crystal, symmetry, case, theory, remark, result
GaCrSbO6, P42nm, -, r²SCAN+U, -, occupation n_4s per Ga atom 0.5; centre of gravity of the occupied Ga 4s states with respect to the top of the valence band -6.26 eV; occupation n_4p per Ga atom 0.7; centre of gravity of the occupied Ga 4p states with respect to the top of the valence band -4.24 eV; occupation n_3d per Cr atom 3.9; centre of gravity of the occupied Cr 3d states with respect to the top of the valence band -2.96 eV
Sr2NiAuP2, P-6m2, -, DFT (r2SCAN), -, shear modulus G 40.8 GPa; Young's modulus (Y) 104 GPa; lateral contraction ratio ν 0.28; calculated density 6.30 g/cc; K 74.7 GPa; universal elastic anisotropy index 0.20
Y3Ga4Ge2, P-62m, -, DFT (r2SCAN), -, wavelength of the dip in reflectivity 520 nm; R at the reflectance dip 53 %
SnNi2SeS2, C2/m, -, DFT-PBEsol, -, longitudinal sound velocity v_l (polycrystalline) 4.206 km s⁻¹; shear sound speed (polycrystalline) 2.203 km s⁻¹; Θ_D (elastic) 285.1 K
Si2BP, I-42d, (001)-oriented surface, DFT (r2SCAN), may be polar, γ_surf 1.82 J m⁻²
Zn2InGaO5, P63/mmc, n-type carriers, r²SCAN+SOC, -, absolute Seebeck coefficient S(T = 600 K) at doping level N = 1e+18 cm⁻³ -397 uV/K; absolute Seebeck coefficient S(T = 600 K) at doping level N = 1e+19 cm⁻³ -211 uV/K
BaNiSn3, I4mm, -, HISS+SOC, -, theoretical electronic band gap 0.00 eV
Zn2In2O5, R3m, -, DFT-PBEsol, -, formation energy per atom -1.48 eV per atom
Ta2WB2, P4/mbm, -, DFT (r2SCAN), -, volume per atom 12.2 Å3/atom
RbCaCrO4, P21/m, -, r²SCAN+U, -, effective density of states in the valence band at 300 K 6.3e+20 cm⁻³; spacing between the uppermost valence band and the next one of like spin 0.07 eV; energy distance to the opposite-spin VBM 2.34 eV
AuNi2In2, I4mm, -, DFT (r2SCAN), -, calculated density 10.66 g/cc; ⟨d_NN⟩ 2.647 Å; lattice parameter along the a axis 3.070 Å; lattice constant c 17.97 Å; mean bond length between the Ni site and its 9 nearest neighbours 2.579 Å
LiCuIn2Se4, I-42m, -, MACE-MPA-0 (machine-learned potential), -, lowest q = 0 optical phonon frequency ν_opt (minus sign if imaginary) 53.00 cm^-1